{"compound": "NaCd2InS4", "space_group": "Amm2", "method": "B1WC", "remark": "doubtful: it includes the strain energy of another functional's geometry", "energy relative to the I-42m order [meV/atom]": 82.95}